{"compound": "In5NP2As2", "space_group": "R3m", "system": "P = 4 GPa", "method": "GGA-PBEsol", "remark": "without LO-TO splitting", "highest zone-center phonon frequency [cm-1]": 516}
{"compound": "Y4AsTe2Se", "space_group": "P2/m", "system": "(001) surface, ending in half a plane of Te over 2 Y", "method": "r²SCAN+rVV10", "outer atoms move out from slab middle (Te) [Å]": -0.01}
{"compound": "Na2CoGeO4", "space_group": "Pmn21", "method": "r²SCAN+U", "mean Bader basin volume (Na) [Å³]": 8.8, "mean Bader basin volume (Co) [Å³]": 12.2, "mean Bader basin volume (Ge) [Å³]": 8.2, "mean Bader basin volume (O) [Å³]": 17.1}
{"compound": "Sr2LaIr9", "space_group": "R-3m", "method": "r2SCAN meta-GGA", "field gradient Vzz (Sr) [×10²¹ V/m²]": 0.38, "field gradient's asymmetry (Sr)": 0.00, "quadrupole coupling size (Sr) [MHz]": 2.80, "highest NQR line (Sr) [MHz]": 0.467, "field gradient Vzz (La) [×10²¹ V/m²]": 13.1, "field gradient's asymmetry (La)": 0.00}
{"compound": "Zr2N2Se", "space_group": "P63/mmc", "system": "mobile electrons", "method": "r²SCAN+SOC", "remark": "The undoped crystal's own electrons and holes change the coefficient by 10 μV/K or more up to 10¹⁹ per cm³ at 900 K, and the second set's often at heavier doping and lower temperature too. Those values hang on the gap, and on giving electrons and holes the same relaxation time. r2SCAN usually makes a gap too narrow", "highest power factor over relaxation time (300 K) [×10¹⁰ W/(m K² s)]": 6.0, "highest power factor over relaxation time (600 K) [×10¹⁰ W/(m K² s)]": 16, "highest power factor over relaxation time (900 K) [×10¹⁰ W/(m K² s)]": 29}
{"compound": "YCu2", "space_group": "Imma", "method": "revPBE+D3", "formation energy [eV/atom]": -0.17}
{"compound": "Ca2VO4Cl", "space_group": "Pbcm", "system": "interstitial H", "method": "HSE06 hybrid DFT", "transition level above valence band (+1/0) [eV]": 3.07, "transition level below conduction band (+1/0) [eV]": 1.86, "transition level above valence band (0/-1) [eV]": 4.68, "transition level below conduction band (0/-1) [eV]": 0.25}
{"compound": "Ca2MnAs2", "space_group": "Cmc21", "method": "r2SCAN meta-GGA", "hole mass (along b) [m_e]": 0.81, "hole mass (along c) [m_e]": 3.2, "hole mass (along a) [m_e]": 3.8}
{"compound": "Ba2Pd4CuGa3", "space_group": "P-4m2", "method": "r2SCAN meta-GGA", "bulk modulus [GPa]": 77}
{"compound": "ScTi2InN", "space_group": "P4/mmm", "method": "r2SCAN meta-GGA", "states at the Fermi level [per eV per atom]": 0.52}
{"compound": "carlfriesite (CaTe3O8)", "system": "mobile electrons", "method": "r²SCAN+SOC", "Seebeck coefficient at 300 K (doping 1e+18 per cm³) [μV/K]": -442, "Seebeck coefficient at 300 K (doping 1e+19 per cm³) [μV/K]": -255, "Seebeck coefficient at 300 K (doping 1e+20 per cm³) [μV/K]": -142, "Seebeck coefficient at 300 K (doping 1e+21 per cm³) [μV/K]": -69}
{"compound": "KNbO3", "space_group": "Pm-3m", "system": "+1% uniaxial strain along [001]", "method": "r2SCAN meta-GGA", "onset of strong absorption (10 per μm) [eV]": 2.802, "reflectance at 589 nm [%]": 20.30, "refractive index at 589 nm": 2.640, "extinction coefficient at 589 nm": 0.000, "refractive index at 193 nm": 1.572, "experiment": "unstrained KNbO3 (Amm2): refractive index 2.33 (at 633 nm)"}
{"compound": "CdHgZn2S4", "space_group": "P-42m", "method": "SOGGA", "hole mass (harmonic mean over directions) [m_e]": 0.251}
{"compound": "Sc7C2Sb3", "space_group": "Cmmm", "system": "121Sb Mössbauer effect", "method": "r2SCAN meta-GGA", "mean isomer shift against InSb [mm/s]": 1.52}
{"compound": "TaF5", "space_group": "C2/c", "method": "r²SCAN+rVV10", "electron density of states mass [m_e]": 8.5, "effective density of conduction states at 300 K [per cm³]": 6.2e+20, "distance to the next conduction band [eV]": 0.02, "hole mass [m_e]": 21, "hole density of states mass [m_e]": 25, "effective density of valence states at 300 K [per cm³]": 3.2e+21}
{"compound": "Ca2Au", "space_group": "Pnma", "method": "r2SCAN meta-GGA", "plasma frequency [eV]": 3.06, "rms Fermi velocity [×10⁵ m/s]": 3.80, "resistivity times mean free path [×10⁻¹⁶ Ω m²]": 21.5, "lowest plasma frequency [eV]": 2.72, "highest plasma frequency [eV]": 3.35, "resistivity times mean free path along best axis [×10⁻¹⁶ Ω m²]": 19.4}
{"compound": "Sc2N", "space_group": "Fd-3m", "method": "r²SCAN+rVV10", "calculated band gap [eV]": 0.00}
{"compound": "wurtzite aluminum nitride", "system": "Si–vacancy complex (Si(Al)–v(Al))", "method": "HSE06 hybrid DFT", "remark": "shallow levels aren't counted", "highest stable charge [e]": 2, "lowest stable charge [e]": -2}
{"compound": "Cu2GeSe3 (copper germanium selenide)", "space_group": "Cmc21", "method": "HSEsol", "mean electron effective mass [m_e]": 0.10}
{"compound": "U2HfSe6", "space_group": "C2/m", "method": "r²SCAN+rVV10", "energy above hull [meV/atom]": 64, "cohesive energy [eV/atom]": 5.34, "density [g/cm³]": 7.19, "formation energy with spin-orbit coupling [eV/atom]": -1.470}
{"compound": "Nb5Zn", "space_group": "P4/mmm", "method": "r2SCAN meta-GGA", "permittivity at 633 nm (ε1)": -7.5, "permittivity at 633 nm (ε2)": 25}
{"compound": "As2SeS2", "space_group": "P21/c", "method": "HSE06+SOC", "undoped Seebeck coefficient with scattering by density of states (900 K) [μV/K]": -897}
{"compound": "BaSb2", "space_group": "Pc", "method": "r²SCAN+rVV10", "calculated least direct gap [eV]": 0.49, "calculated band gap with spin-orbit coupling [eV]": 0.38}
{"compound": "Tm2Mo3Si4", "space_group": "P21/c", "method": "r2SCAN meta-GGA", "formation energy [eV/atom]": -0.72}
{"compound": "AgMoBr6", "space_group": "R-3", "method": "r²SCAN+U+rVV10", "nearest neighbours (Mo–Br) [Å]": 2.56, "nearest neighbours (Ag–Br) [Å]": 2.74}
{"compound": "Pb3GeTeSSe2", "space_group": "C2/m", "system": "on the lattice of Pb3SnTeSSe2", "method": "r2SCAN meta-GGA", "calculated band gap [eV]": 0.65}
{"compound": "Ta2V4C3P3", "space_group": "C2/c", "method": "r2SCAN meta-GGA", "field gradient Vzz (Ta) [×10²¹ V/m²]": -4.13, "field gradient's asymmetry (Ta)": 0.26, "quadrupole coupling size (Ta) [MHz]": 316, "highest NQR line (Ta) [MHz]": 67.3}
{"compound": "MoMn4Ir", "space_group": "F-43m", "method": "r2SCAN meta-GGA", "unscreened plasma energy of free electrons [eV]": 2.84, "lowest plasmon [eV]": 10.87, "plasmonic quality −ε1/ε2 at 633 nm": 0.02, "sunlight absorbed by an opaque piece [%]": 36, "daylight through a 10 nm film [%]": 12, "mean interband ε2 from 800 to 2500 nm": 56}
{"compound": "LaZnGa2Al", "space_group": "I-4m2", "method": "r2SCAN meta-GGA", "colour CIELAB (L*)": 80, "colour CIELAB (a*)": -1, "colour CIELAB (b*)": 0.00, "colour CIELAB (C*)": 1}
{"compound": "LiHoCdP2", "space_group": "P3m1", "method": "r2SCAN meta-GGA", "formation energy [eV/atom]": -1.06}
{"compound": "Ba4SrRu3O12", "space_group": "P63mc", "method": "r²SCAN+SOC", "magnetic anisotropy constant [MJ/m³]": -1.83, "magnetic anisotropy energy [meV per magnetic atom]": -1.1, "spin magnetisation [T]": 0.08}
{"compound": "Sr3Rh4Zn4", "space_group": "I-43m", "method": "r2SCAN meta-GGA", "bulk modulus [GPa]": 82}